1. Sn₄SbTe₅ (I4/mmm): r²SCAN+rVV10 E_f -0.2 eV/atom
2. Ru₃Zr₂Y (P4/mmm): r²SCAN E_f -0.6 eV/atom
3. NaAsS₂ (P2₁/c): optB88-vdW E_f -0.7 eV/atom
4. Nb₃ZrGe₂ (I4mm): GGA-PBEsol E_f -0.6 eV/atom
5. VCaBaF₇ (P2₁/c): r²SCAN+U E_f -3.8 eV/atom
6. Nb3TeBr3Cl4 (P3m1): r²SCAN+rVV10 E_f -1.3 eV/atom
7. Ag₃Pd₃Mg₂ (Pmmm): r²SCAN E_f -0.4 eV/atom
8. AcIn₂NaBr₆ (R3): r²SCAN+rVV10 E_f -1.5 eV/atom
9. Fe₄RuNb (F4̄3m): TM E_f -0.1 eV/atom
10. LaCu0.125Al0.875O3 (R-3c), random alloy: r²SCAN E_f -3.4 eV/atom
11. Ca2Sn2Bi3 (C2/m): r²SCAN+rVV10 E_f -0.5 eV/atom
12. Y3AgCuAuTe6 (P3m1): HSE E_f -1.1 eV/atom
13. ZnYPS (R3̄m): OFR2 (remark: doubtful: it includes the strain energy of another functional's geometry) E_f -1.3 eV/atom
14. AgNaBr₂ (R3̄m): TM E_f -1.1 eV/atom
15. AgCuCs₄P₂ (C2/m): r²SCAN+rVV10 E_f -0.4 eV/atom
16. LaSc2Ni9 (R-3m): r²SCAN E_f -0.4 eV/atom
17. InPd₇Ca₂P₃ (I4̄m2): r²SCAN E_f -0.9 eV/atom
18. AuMoTe4 (P21), no spin: r²SCAN+rVV10 E_f -0.1 eV/atom
19. PdMo₅V₆ (Immm): r²SCAN E_f -0.1 eV/atom
20. In₂Ag₅ (Cccm): GGA-PBEsol E_f 0.0 eV/atom
21. Al₂GaBiO₆ (C2/c): r²SCAN E_f -2.4 eV/atom
22. Ir₅RhMg₂B₂ (P4/mbm): r²SCAN E_f -0.4 eV/atom
23. Sc2V4Al3C3 (C2/c): r²SCAN E_f -0.7 eV/atom
24. CuTi2Se4 (C2/m): r²SCAN E_f -1.1 eV/atom
25. In6Al2N3As5 (R3m): GGA-PBEsol E_f 0.0 eV/atom
26. tetragonal ZnNi: r²SCAN E_f -0.2 eV/atom
27. ZnC₄O₄·2H₂O (C2/c): r²SCAN+rVV10 E_f -0.9 eV/atom
28. magnesium bismuthide (R3̄c): r²SCAN+rVV10 E_f -0.3 eV/atom; vs expt.: Mg3Bi2 (P-3m1): formation enthalpy -36.5 kcal/mol
29. Hg₂Pb₃S₄Te (R3m): GGA-PBEsol E_f -0.3 eV/atom
30. Zr₁₃Hf₂ (P1̄): r²SCAN E_f 0.0 eV/atom
31. TiLiO₂ (P1̄): r²SCAN+U E_f -2.8 eV/atom
32. UPtCsSe₃ (Cmcm): r²SCAN+rVV10 E_f -1.3 eV/atom